DFT results

melt-quenched amorphous 61.9SiO2-27.6MgO-10.5Sc2O3 (mol%) by a learned potential -> volumetric mass density 2.680 g/cm³, number of atoms per unit volume 75.409 atoms/nm³, average cation coordination number 4.496
AlCuScSe2Te2 (#5) by PET-MAD-S 1.6 (machine-learned potential) -> E_form -0.8 eV per atom
gamma-O7Si2Y2, electrons by r²SCAN with spin–orbit coupling -> Seebeck coefficient α for a doping density of 1e+18/cm³ at room temperature -415 μV K⁻¹, Seebeck coefficient α for a doping density of 1e+19/cm³ at room temperature -223 μV K⁻¹, Seebeck coefficient α for a doping density of 1e+20/cm³ at room temperature -75 μV K⁻¹
chalcopyrite AgAlSe2 (#122), substitutional As on the Se site, growth conditions most conducive to defect formation by r²SCAN with HSE06 band edges -> ΔE_f(q = 0) with the Fermi energy at the VBM 0.97 eV, ΔE_f(q = -1) with the Fermi energy at the VBM 2.17 eV